Calculated properties

[r2SCAN meta-GGA] La3AgN3 (P4/mmm, tetragonal): electric field gradient Vzz at Ag = -18.4 ×10²¹ V/m², Ag quadrupolar asymmetry parameter ηQ = 0.00